Computed values

crystal; symmetry; method; unit cell volume (8 atoms) [Å³]
MgO; Fm-3m; DFT-LDA; 72.10
Ti₂ZnNi₃Al₂; No. 115; GGA-PBEsol; 102.7